Compound & Space group & Functional & Reflectance at 450 nm [%] & Reflectance at 550 nm [%] & Reflectance at 633 nm [%] & Reflectance at 650 nm [%] \\
\hline
TiPdAg & I4mm & r2SCAN & 45 & 45 & 48 & 47 \\
ZrPd₁₅Sn₄ & P4/mmm & r2SCAN & 60 & 65 & 65 & 65 \\
Mn₂RuRh & P4/mmm & r2SCAN & 50 & 55 & 61 & 62 \\
In₂Bi & P6₃/mmc & r2SCAN+rVV10 & 79 & 77 & 74 & 74 \\